## AuInTeSe [R3m, #160]
r²SCAN results
volume of the conventional unit cell (hexagonal axes): 294.3 Å³
number of atoms in the cell: 12

## MgCuIn [I4mm, #107]
GGA-PBEsol results
unit cell volume (6 atoms): 106.6 Å³

## KTiO2 [R-3m]
r2SCAN+rVV10 results
unit cell volume (hexagonal axes): 149.0 Å³
number of atoms in the cell: 12
volume per atom: 12.42 Å³

## Ca2SbI [R-3m, #166]
r2SCAN+rVV10 results
volume of the unit cell (hexagonal axes, 12 atoms): 409.8 Å³

## ordered Ta0.5Nb0.5P [P3m1, #156]
GGA-PBE results
unit-cell volume: 78.51 Å³
number of atoms in the cell: 4

## NiFe [P4/mmm, #123]
MEAM (force field) results
unit-cell volume (Z = 3): 68.47 Å³

## Sr4PBiO [I4mm, #107]
r²SCAN results
volume of the unit cell: 411.8 Å³
number of atoms in the cell: 14
volume per atom: 29.42 Å³

## BiTeCl [P6_3mc, #186]
r2SCAN+D3(BJ) results
cell volume V (Z = 2): 197.2 Å³
volume per atom: 32.87 Å³

## BeAlSiO4(OH) [P21/c]
vdW-DF-cx results
volume of the conventional unit cell (36 atoms): 315.7 Å³
volume per atom: 8.770 Å³

## Sr6YPd17 [R3m, #160]
r²SCAN results
unit-cell volume (hexagonal axes): 1410 Å³
number of formula units Z: 3

## Ni2Be2Cd [I4/mmm]
r²SCAN results
conventional cell volume: 119.0 Å³
number of formula units Z: 2

## Be [P6_3/mmc, #194]
PET-OMAD-S (machine-learned potential) results
cell volume: 15.64 Å³
number of atoms in the cell: 2

## Mn2TlAsTe [I4mm, #107]
r2SCANh results
unit cell volume (Z = 2): 270.4 Å³
volume per atom: 27.04 Å³

## full-Heusler ScAu2Al
GGA-PBEsol results
volume of the conventional unit cell: 275.7 Å³
number of formula units Z: 4
volume per atom: 17.23 Å³

## Sr2GeMnO6 [P-3m1, #164]
GGA-PBEsol results
remark: not the ground state
unit cell volume (Z = 1): 123.6 Å³
volume per atom: 12.36 Å³

## Yb2ScTaO6 [P2_1/c, #14]
r²SCAN results
cell volume: 243.4 Å³
number of formula units Z: 2

## ZnSnAsSb [I212121]
vdW-DF2 results
conventional cell volume: 518.4 Å³
number of formula units Z: 4

## Au2Zn3Ga3 [R32, #155]
LDA results
volume of the unit cell (hexagonal axes, Z = 3): 363.8 Å³
volume per atom: 15.16 Å³

## cubic pyrochlore Ca2Ta2O7
MACE-MPA-0 (machine-learned potential) results
cell volume V: 1176 Å³
number of formula units Z: 8

## Ba2TiNbO6 [P4/mmm, #123]
MACE-MPA-0 (machine-learned potential) results
unit-cell volume (Z = 1): 137.9 Å³

## CoNiSi4 [C2/m]
GGA-PBE results
unit cell volume: 311.6 Å³
number of atoms in the cell: 24

## CsKPdF6 [F-43m]
GGA-PBEsol results
unit cell volume (Z = 4): 655.3 Å³

## Hg5BeS3Se3 [P3m1]
r²SCAN results
unit cell volume: 309.2 Å³
number of formula units Z: 1

## BNO4 [I-4, #82]
SevenNet-l3i5+D3(BJ) (machine-learned potential) results
unit-cell volume: 93.85 Å³
number of atoms in the cell: 12